DFT results

## a-Ge<sub>13</sub>Se<sub>56</sub>S<sub>31</sub>
r²SCAN+rVV10 results
remark: a learned potential made the glass
phonon entropy at 300 K: 4.67 k_B per atom
zero-point vibrational energy (ZPVE): 32.1 meV/atom

## monoclinic Zr<sub>4</sub>CuSi<sub>4</sub> in C2/m
DFT-r2SCAN results
energy above the ground-state hull: 0.0 meV/atom
cohesive energy E<sub>c</sub>: 5.93 eV atom⁻¹
density of states at the Fermi level: 0.36 per eV per atom
unrenormalized Sommerfeld coefficient γ<sub>0</sub>: 7.74 mJ/(mol K²)
crystal density: 5.89 g/cm^3

## B-Ta2O5 in C2/c
DFT-r2SCAN results
C<sub>v</sub>(50 K): 18.9 J/(mol K)
C<sub>v</sub>(100 K): 51.8 J/(mol K)
C<sub>v</sub>(200 K): 102.2 J/(mol K)
C<sub>v</sub>(298 K): 129.5 J/(mol K)
C<sub>v</sub>(600 K): 159.6 J/(mol K)
C<sub>v</sub>(1000 K): 168.7 J/(mol K)
lab value: Ta2O5 (phase not stated): heat capacity 134.3 J/(mol K) (294.2 K)

## cubic MgTiNiPt in F-43m
DFT-r2SCAN results
energy above the ground-state hull: 71 meV/atom
cohesive energy E<sub>c</sub>: 4.82 eV atom⁻¹
density of states at the Fermi level: 0.30 per eV per atom
unrenormalized Sommerfeld coefficient γ<sub>0</sub>: 2.88 mJ/(mol K²)
crystal density: 9.30 g/cm^3
formation energy with SOC: -0.634 eV atom⁻¹

## orthorhombic HfTi<sub>2</sub>C in Cmmm
DFT-r2SCAN results
energy above the ground-state hull: 77 meV/atom
cohesive energy E<sub>c</sub>: 6.34 eV atom⁻¹
density of states at the Fermi level: 0.72 per eV per atom
unrenormalized Sommerfeld coefficient γ<sub>0</sub>: 6.84 mJ/(mol K²)
crystal density: 7.61 g/cm^3
formation energy with SOC: -0.500 eV atom⁻¹

## monoclinic Sr<sub>2</sub>AgZn<sub>2</sub> in C2/m
DFT-r2SCAN results
energy above the ground-state hull: 27 meV/atom
cohesive energy E<sub>c</sub>: 2.12 eV atom⁻¹
density of states at the Fermi level: 0.63 per eV per atom
unrenormalized Sommerfeld coefficient γ<sub>0</sub>: 7.40 mJ/(mol K²)
crystal density: 4.90 g/cm^3

## monoclinic La<sub>4</sub>Mg<sub>3</sub>Ni<sub>2</sub> in P2/m
DFT-r2SCAN results
energy above the ground-state hull: 0.0 meV/atom
cohesive energy E<sub>c</sub>: 3.55 eV atom⁻¹
density of states at the Fermi level: 0.96 per eV per atom
unrenormalized Sommerfeld coefficient γ<sub>0</sub>: 20.25 mJ/(mol K²)
crystal density: 5.08 g/cm^3

## monoclinic La<sub>3</sub>Ge<sub>2</sub>Si<sub>4</sub> in C2/m
DFT-r2SCAN results
energy above the ground-state hull: 58 meV/atom
cohesive energy E<sub>c</sub>: 4.92 eV atom⁻¹
density of states at the Fermi level: 0.55 per eV per atom
unrenormalized Sommerfeld coefficient γ<sub>0</sub>: 11.52 mJ/(mol K²)
crystal density: 5.51 g/cm^3

## Ba2Sn2Sb2As in C2/m
r²SCAN+rVV10 results
energy above the ground-state hull: 68 meV/atom
cohesive energy E<sub>c</sub>: 3.60 eV atom⁻¹
density of states at the Fermi level: 0.29 per eV per atom
unrenormalized Sommerfeld coefficient γ<sub>0</sub>: 4.83 mJ/(mol K²)
crystal density: 5.86 g/cm^3
formation energy with SOC: -0.738 eV atom⁻¹

## La3Pt4Si4 in Immm
DFT-r2SCAN results
energy above the ground-state hull: 21 meV/atom
cohesive energy E<sub>c</sub>: 6.03 eV atom⁻¹
density of states at the Fermi level: 0.59 per eV per atom
unrenormalized Sommerfeld coefficient γ<sub>0</sub>: 15.3 mJ/(mol K²)
crystal density: 9.68 g/cm^3
formation energy with SOC: -1.189 eV atom⁻¹

## tetragonal NiAg<sub>8</sub> in I4/mmm
PBEsol+DMFT results
γ<sub>el</sub>: 10.917 mJ/(mol K²)

## MgInRhO4 in P4122
DFT-r2SCAN results
S<sub>vib</sub> at 50 K: 6.3 J/(mol K)
S<sub>vib</sub> at 100 K: 25.9 J/(mol K)
S<sub>vib</sub> at 200 K: 74.9 J/(mol K)
S<sub>vib</sub> at 298 K: 120.4 J/(mol K)
S<sub>vib</sub> at 600 K: 224.7 J/(mol K)
S<sub>vib</sub> at 1000 K: 309.4 J/(mol K)

## rhombohedral CaHfN<sub>2</sub> in R-3m
DFT-r2SCAN results
entropy (298.15 K): 77.04 J/(mol K)

## rhombohedral BaMg<sub>4</sub>AuZn<sub>2</sub> in R-3m
DFT-r2SCAN results
energy above the ground-state hull: 107 meV/atom
cohesive energy E<sub>c</sub>: 2.12 eV atom⁻¹
density of states at the Fermi level: 0.44 per eV per atom
unrenormalized Sommerfeld coefficient γ<sub>0</sub>: 8.32 mJ/(mol K²)
crystal density: 4.83 g/cm^3
formation energy with SOC: -0.222 eV atom⁻¹

## (100) tetragonal CoPtNi<sub>2</sub> surface in I-4m2, 7.2 Å thick layer
PBEsol+DMFT results
γ<sub>el</sub>: 116.92 mJ/(mol K²)

## Nb6CuP2 in P-62m
PBEsol+DMFT results
γ<sub>el</sub>: 21.375 mJ/(mol K²)

## monoclinic Ti<sub>4</sub>CO in P2/m
PBEsol+DMFT results
γ<sub>el</sub>: 17.580 mJ/(mol K²)

## cubic ScZrRuPt in F-43m, +1% isotropic strain within the (001) plane
PBEsol+DMFT results
γ<sub>el</sub>: 6.788 mJ/(mol K²)

## monoclinic Si(SeO<sub>3</sub>)<sub>2</sub> in P2<sub>1</sub>/c
DFT-r2SCAN results
S<sub>vib</sub> at 50 K: 9.0 J/(mol K)
S<sub>vib</sub> at 100 K: 32.4 J/(mol K)
S<sub>vib</sub> at 200 K: 88.2 J/(mol K)
S<sub>vib</sub> at 298 K: 141.3 J/(mol K)
S<sub>vib</sub> at 600 K: 266.4 J/(mol K)
S<sub>vib</sub> at 1000 K: 372.6 J/(mol K)

## WF6 in Pnma
r²SCAN+rVV10, harmonic results
highest phonon frequency from r2SCAN with van der Waals corrections: 765 1/cm
S<sub>vib</sub>(298 K, r2SCAN+vdW): 190.4 J/(mol K)
ω of the most imaginary phonon mode (vdW-corrected r2SCAN, negative, 0 if absent): 0 1/cm

## amorphous 68.2ZnO-13.6In<sub>2</sub>O<sub>3</sub>-18.2WO<sub>3</sub> (mol%)
r²SCAN+rVV10 results
remark: a learned potential made the glass
phonon entropy at 300 K: 2.74 k_B per atom
zero-point vibrational energy (ZPVE): 62.4 meV/atom

## orthorhombic Sc<sub>4</sub>ZrAu<sub>5</sub> in Pmmm
DFT-r2SCAN results
energy above the ground-state hull: 18 meV/atom
cohesive energy E<sub>c</sub>: 4.68 eV atom⁻¹
density of states at the Fermi level: 0.56 per eV per atom
unrenormalized Sommerfeld coefficient γ<sub>0</sub>: 13.2 mJ/(mol K²)
crystal density: 10.71 g/cm^3
formation energy with SOC: -0.825 eV atom⁻¹

## rhombohedral Zn<sub>2</sub>GaV<sub>3</sub>O<sub>8</sub> in R-3
r²SCAN+U results
C<sub>v</sub>(50 K): 24 J/(mol K)
C<sub>v</sub>(100 K): 87 J/(mol K)
C<sub>v</sub>(200 K): 199 J/(mol K)
C<sub>v</sub>(298 K): 262 J/(mol K)
C<sub>v</sub>(600 K): 323 J/(mol K)
C<sub>v</sub>(1000 K): 339 J/(mol K)

## monoclinic Ba<sub>5</sub>RhAu in C2/c
DFT-r2SCAN results
energy above the ground-state hull: 70 meV/atom
cohesive energy E<sub>c</sub>: 3.03 eV atom⁻¹
density of states at the Fermi level: 0.53 per eV per atom
unrenormalized Sommerfeld coefficient γ<sub>0</sub>: 8.82 mJ/(mol K²)
crystal density: 4.78 g/cm^3
formation energy with SOC: -0.301 eV atom⁻¹

## Zr3Fe in Cmcm
PBEsol+DMFT results
γ<sub>el</sub>: 10.880 mJ/(mol K²)

## Ba3Ir4Sn4 in I-43m
DFT-r2SCAN results
energy above the ground-state hull: 0.0 meV/atom
cohesive energy E<sub>c</sub>: 4.88 eV atom⁻¹
density of states at the Fermi level: 0.64 per eV per atom
unrenormalized Sommerfeld coefficient γ<sub>0</sub>: 16.6 mJ/(mol K²)
crystal density: 9.80 g/cm^3
formation energy with SOC: -0.542 eV atom⁻¹

## YMn4Ga8 in I4/mmm
DFT-r2SCAN results
energy above the ground-state hull: 48 meV/atom
cohesive energy E<sub>c</sub>: 3.35 eV atom⁻¹
density of states at the Fermi level: 0.44 per eV per atom
unrenormalized Sommerfeld coefficient γ<sub>0</sub>: 13.5 mJ/(mol K²)
crystal density: 6.95 g/cm^3

## Ba2AgGa3Ge4 in P-4m2
DFT-r2SCAN results
energy above the ground-state hull: 62 meV/atom
cohesive energy E<sub>c</sub>: 3.50 eV atom⁻¹
density of states at the Fermi level: 0.35 per eV per atom
unrenormalized Sommerfeld coefficient γ<sub>0</sub>: 8.2 mJ/(mol K²)
crystal density: 6.41 g/cm^3

## Mo2TeSeS2 in P3m1
r²SCAN+rVV10 results
S<sub>vib</sub> at 50 K: 12.0 J/(mol K)
S<sub>vib</sub> at 100 K: 43.2 J/(mol K)
S<sub>vib</sub> at 200 K: 109.2 J/(mol K)
S<sub>vib</sub> at 298 K: 159.0 J/(mol K)
S<sub>vib</sub> at 600 K: 257.4 J/(mol K)
S<sub>vib</sub> at 1000 K: 332.4 J/(mol K)

## tetragonal NbNi in P4/mmm
PBEsol+DMFT results
γ<sub>el</sub>: 5.448 mJ/(mol K²)

## cubic Hf<sub>6</sub>Co<sub>23</sub> in Fm-3m
DFT-r2SCAN results
S<sub>vib</sub> at 50 K: 61 J/(mol K)
S<sub>vib</sub> at 100 K: 246 J/(mol K)
S<sub>vib</sub> at 200 K: 606 J/(mol K)
S<sub>vib</sub> at 298 K: 861 J/(mol K)
S<sub>vib</sub> at 600 K: 1348 J/(mol K)
S<sub>vib</sub> at 1000 K: 1711 J/(mol K)

## orthorhombic ZrGa<sub>2</sub> in Cmmm
DFT-r2SCAN results
S<sub>vib</sub> at 50 K: 8.7 J/(mol K)
S<sub>vib</sub> at 100 K: 33.3 J/(mol K)
S<sub>vib</sub> at 200 K: 74.4 J/(mol K)
S<sub>vib</sub> at 298 K: 102.0 J/(mol K)
S<sub>vib</sub> at 600 K: 152.7 J/(mol K)
S<sub>vib</sub> at 1000 K: 190.8 J/(mol K)